Calculated properties

YAsO (Imm2) / SevenNet-l3i5 (machine-learned potential) / cell volume V: 226.0 Å³ / number of formula units Z: 4
VCoFe6Pt2Ni6 (Cm) / PET-OMat-S (machine-learned potential) / cell volume V: 383.3 Å³ / number of formula units Z: 2
Lu2ZrO5 (C2/m) / DFT (r2SCAN) / cell volume V: 422.7 Å³ / number of atoms in the cell: 32
Pd5NiGeSi2 (Amm2) / BLYP / cell volume V: 276.3 Å³ / number of atoms in the cell: 18 / volume per atom: 15.35 Å³
Be11SnSe12 (P-31m) / hybrid DFT (HSE06) / cell volume V: 386.6 Å³ / number of atoms in the cell: 24 / volume per atom: 16.11 Å³
C3H5ClN2S (P21/c) / rVV10 / cell volume V (48 atoms): 584.2 Å³ / volume per atom: 12.17 Å³
La3SnO (Pm-3m) / WC / cell volume V: 125.2 Å³ / number of atoms in the cell: 5
PtPdAgSi (P4mm) / DFT-PBEsol / cell volume V: 58.66 Å³ / number of formula units Z: 1
Ra2AcBiO6 (I4/m) / r2SCANh / cell volume V (Z = 2): 362.0 Å³
RbCdBiBr3Cl3 (P1) / DFT (r2SCAN) / cell volume V (Z = 1): 323.5 Å³
Hg3In2Se6 (C2) / HSEsol / cell volume V: 615.3 Å³ / number of formula units Z: 2
Mn2VO4 (C2/m) / MACE-MPA-0 (machine-learned potential) (remark: not the ground state) / cell volume V: 182.6 Å³ / number of formula units Z: 2
CsCl-type PdCu / MACE-MPA-0 (machine-learned potential) / cell volume V (Z = 1): 27.63 Å³
NbTa2W3 (Cmm2) / DFT-PBEsol / cell volume V (12 atoms): 198.5 Å³
Cu2Ga2Te3S (Fmm2) / r2SCAN+rVV10 / cell volume V (32 atoms): 786.2 Å³ / volume per atom: 24.57 Å³
La2CdNiO6 (P21/c) / DFT (r2SCAN) / cell volume V (Z = 2): 254.2 Å³
ZrTaSnTe6 (P1) / rVV10 / cell volume V: 285.5 Å³ / number of atoms in the cell: 9 / volume per atom: 31.72 Å³
Ga4PN3 (P-43m) / WC / cell volume V (8 atoms): 110.1 Å³
Cs4Cu6O5 (P-62c) / r2SCAN+U / cell volume V (30 atoms): 645.3 Å³
In2Al3N4Sb (R3m) / hybrid DFT (HSE06) / cell volume V (hexagonal axes, Z = 3): 460.9 Å³
perovskite GdGaO3 / DFT (r2SCAN) / cell volume V: 224.4 Å³ / number of atoms in the cell: 20
MgBeSn2As4 (I-4) / PET-OMAD-S (machine-learned potential) / cell volume V: 393.1 Å³ / number of atoms in the cell: 16
MgS2 (Pa-3) / DFT (r2SCAN) / cell volume V (12 atoms): 227.8 Å³
V2Se5 (Pbam) / PET-OMat-S (machine-learned potential) / cell volume V (Z = 2): 334.0 Å³ / volume per atom: 23.86 Å³
Y2AgBiO6 (R3) / DFT (r2SCAN) / cell volume V (hexagonal axes, 30 atoms): 444.0 Å³ / volume per atom: 14.80 Å³
V6WGe (Pm-3) / WC / cell volume V: 107.9 Å³ / number of atoms in the cell: 8
TaNbSi (Fmmm) / DFT-PBEsol / cell volume V (Z = 8): 381.7 Å³ / volume per atom: 15.91 Å³
TiSnN2H2 (P4mm) / DFT (r2SCAN) / cell volume V (6 atoms): 63.93 Å³
YBi(PO4)2 (I-4m2) / hybrid DFT (HSE06) / cell volume V: 301.0 Å³ / number of atoms in the cell: 24 / volume per atom: 12.54 Å³
tistarite (Ti2O3) / CHGNet 0.3.0 (machine-learned potential) / cell volume V (hexagonal axes, Z = 6): 316.9 Å³
Sr15B4N14 (P4) / DFT (r2SCAN) / cell volume V: 613.8 Å³ / number of atoms in the cell: 33
InGa3SbP3 (R3m) / DFT (LDA) / cell volume V (hexagonal axes): 546.8 Å³ / number of formula units Z: 3